Computed values

DFT (r2SCAN) predicts that double perovskite Ca3TeO6 (T/K = 300) has a cutoff frequency for 50% of the phonon heat transport in 100 nm grains of 80 cm^-1 and a cutoff frequency for 90% of the phonon heat transport in 100 nm grains of 254 cm^-1.
r²SCAN+U predicts that monoclinic Li2FeSiO4 in P21/c (T/K = 600) has a cutoff frequency for 50% of the phonon heat transport in 100 nm grains of 79 cm^-1 and a cutoff frequency for 90% of the phonon heat transport in 100 nm grains of 204 cm^-1.
r²SCAN+rVV10 predicts that ZrTe5 in Cmcm (at 600 K) has a cutoff frequency for 50% of the phonon heat transport in 100 nm grains of 39 cm^-1 and a cutoff frequency for 90% of the phonon heat transport in 100 nm grains of 103 cm^-1.
DFT (r2SCAN) predicts that LaPN2 in C2/c (T/K = 300) has a cutoff frequency for 50% of the phonon heat transport in 100 nm grains of 68 cm^-1 and a cutoff frequency for 90% of the phonon heat transport in 100 nm grains of 210 cm^-1.
DFT (r2SCAN) predicts that half-Heusler TiIrSb in F-43m (T/K = 300) has a cutoff frequency for 50% of the phonon heat transport in 100 nm grains of 85 cm^-1 and a cutoff frequency for 90% of the phonon heat transport in 100 nm grains of 175 cm^-1.
DFT (r2SCAN) gives Sr2GdCu2RuO8 in P4/mbm (at 300 K) a cutoff frequency for 50% of the phonon heat transport in 100 nm grains of 105 cm^-1 and a cutoff frequency for 90% of the phonon heat transport in 100 nm grains of 446 cm^-1.
DFT (r2SCAN) predicts that Ba2Hf3O8 in C2/m (T/K = 600) has a cutoff frequency for 50% of the phonon heat transport in 100 nm grains of 53 cm^-1 and a cutoff frequency for 90% of the phonon heat transport in 100 nm grains of 190 cm^-1.
r²SCAN+U predicts that MgFeRhO4 in P4122 (T/K = 300) has a cutoff frequency for 50% of the phonon heat transport in 100 nm grains of 104 cm^-1 and a cutoff frequency for 90% of the phonon heat transport in 100 nm grains of 218 cm^-1.
DFT (r2SCAN) gives K5Pr4Si4O16F in I-4 (at 600 K) a cutoff frequency for 50% of the phonon heat transport in 100 nm grains of 54 cm^-1 and a cutoff frequency for 90% of the phonon heat transport in 100 nm grains of 174 cm^-1.
r²SCAN+rVV10 gives NaBaBi in P-62m (T/K = 300) a cutoff frequency for 50% of the phonon heat transport in 100 nm grains of 43 cm^-1 and a cutoff frequency for 90% of the phonon heat transport in 100 nm grains of 65 cm^-1.
DFT (r2SCAN) predicts that Gd3CuSiS7 in P63 (T/K = 600) has a cutoff frequency for 50% of the phonon heat transport in 100 nm grains of 44 cm^-1 and a cutoff frequency for 90% of the phonon heat transport in 100 nm grains of 111 cm^-1.
DFT (r2SCAN) gives NaMgH3 in Pnma (T/K = 300) a cutoff frequency for 50% of the phonon heat transport in 100 nm grains of 92 cm^-1 and a cutoff frequency for 90% of the phonon heat transport in 100 nm grains of 430 cm^-1.
DFT (r2SCAN) gives MgZrN2 in R-3m (at 600 K) a cutoff frequency for 50% of the phonon heat transport in 100 nm grains of 152 cm^-1 and a cutoff frequency for 90% of the phonon heat transport in 100 nm grains of 395 cm^-1.
r²SCAN+U predicts that Cs2RbV3F12 in P-1 (T/K = 300) has a cutoff frequency for 50% of the phonon heat transport in 100 nm grains of 105 cm^-1 and a cutoff frequency for 90% of the phonon heat transport in 100 nm grains of 414 cm^-1.
DFT (r2SCAN) gives MgZn4O5 in P3m1 (at 600 K) a cutoff frequency for 50% of the phonon heat transport in 100 nm grains of 108 cm^-1 and a cutoff frequency for 90% of the phonon heat transport in 100 nm grains of 259 cm^-1.
DFT (r2SCAN) predicts that CuO in I4/m (T/K = 600) has a cutoff frequency for 50% of the phonon heat transport in 100 nm grains of 93 cm^-1 and a cutoff frequency for 90% of the phonon heat transport in 100 nm grains of 240 cm^-1.